formula; space group; functional; volume [Å³ per atom]
Ca5PuTe6; C2/m; r2SCAN+rVV10; 32.1